Simulation summary

compound & space group & method & mean Bader basin volume (Sr) [Å³] & mean Bader basin volume (Pd) [Å³] & mean Bader basin volume (Al) [Å³] \\
\hline
SrPdAl$_3$ & Cmcm, #63 & r²SCAN & 18.6 & 32.3 & 17.5 \\